Calculated properties

- α-quartz SiO2 (P3221), S on O's site next to a vacancy of O: PBE0 (remark: S_O–v_O(+2) has rearranged away from the named sites; S_O–v_O(+2) may not be converged) binding energy (positive if they attract) (S_O(0) + v_O(+2) → S_O–v_O(+2)) 0.87 eV